First-principles data

GaSi$_{3}$C$_{3}$N (Cm) | DFT (r2SCAN) | volume of the conventional unit cell: 167.8 Å³ | number of atoms in the cell: 16
half-Heusler NbRhSn | r²SCAN+rVV10 | cell volume V: 232.3 Å³ | number of atoms in the cell: 12
CaSeO$_{3}$ (Pnma) | DFT (PBE) | unit cell volume (20 atoms): 299.6 Å³
VOBr2 (Immm) | r²SCAN+U+rVV10 | unit-cell volume: 166.9 Å³ | number of formula units Z: 2
Li$_{3}$O (P2$_{1}$/m) | DFT (r2SCAN) | unit cell volume (Z = 20): 926.4 Å³
Mg2AgZn2Hg (C2/m) | DFT (r2SCAN) | unit cell volume (Z = 2): 218.2 Å³ | volume per atom: 18.18 Å³
Ba$_{2}$Ca$_{2}$SbBiS (I4mm) | DFT (r2SCAN) | volume of the unit cell (14 atoms): 505.1 Å³ | volume per atom: 36.08 Å³
Ge3S2Se2Te2 (C2/m) | rev-vdW-DF2 | unit cell volume (18 atoms): 430.8 Å³
Pb$_{3}$SnO$_{6}$ (R$\bar{3}$) | DFT (r2SCAN) | unit cell volume (hexagonal axes): 432.2 Å³ | number of formula units Z: 3
MoSeTe (P$\bar{3}$m1) | PET-OMat-S+D3(BJ) (machine-learned potential) | volume of the conventional unit cell: 131.9 Å³ | number of formula units Z: 2
Heusler MnCo$_{2}$Si | SCAN | unit cell volume: 172.8 Å³ | number of atoms in the cell: 16
Sc$_{4}$CS$_{2}$ (Cmmm) | DFT (r2SCAN) | volume of the conventional unit cell: 257.7 Å³ | number of formula units Z: 2
CaSb$_{2}$O$_{6}$ (P321) | DFT (r2SCAN) | unit cell volume (27 atoms): 342.6 Å³ | volume per atom: 12.69 Å³
RuIrAg$_{3}$Al$_{5}$ (Cm) | SevenNet-0 (machine-learned potential) | unit cell volume: 344.9 Å³ | number of atoms in the cell: 20
Co2Al3 (P-3m1) | DFT (r2SCAN) | unit cell volume (Z = 1): 66.58 Å³ | volume per atom: 13.32 Å³
La$_{2}$RhSi$_{3}$ (P6/mmm) | DFT (r2SCAN) | cell volume V: 260.3 Å³ | number of formula units Z: 2
NaFe$_{3}$Pd$_{2}$O$_{9}$ (R$\bar{3}$c) | r²SCAN+U | unit cell volume (hexagonal axes, 90 atoms): 989.1 Å³
Fe$_{3}$Co$_{2}$ (R$\bar{3}$m) | DFT (r2SCAN) | cell volume V (hexagonal axes, Z = 3): 171.9 Å³
Ta3Ru2Pt (Cmmm) | DFT (r2SCAN) | volume of the conventional unit cell: 382.6 Å³ | number of atoms in the cell: 24
Cs2TlGaF6 (Fm-3m) | r²SCAN+rVV10 | volume of the unit cell: 752.4 Å³ | number of atoms in the cell: 40
Hf$_{2}$SeS$_{3}$ (P3m1) | DFT (LDA) | unit cell volume: 128.2 Å³ | number of formula units Z: 1
Ti$_{3}$V$_{3}$MoMn (R$\bar{3}$) | DFT (PBEsol) | cell volume V (hexagonal axes, 48 atoms): 679.5 Å³
ilmenite-type ZnSiO$_{3}$ (R$\bar{3}$) | DFT (PBEsol) | conventional cell volume (hexagonal axes, Z = 6): 269.9 Å³ | volume per atom: 8.996 Å³
KBa$_{3}$Bi$_{4}$O$_{12}$ (Pmm2) | r²SCAN+rVV10 | cell volume V (Z = 1): 318.4 Å³ | volume per atom: 15.92 Å³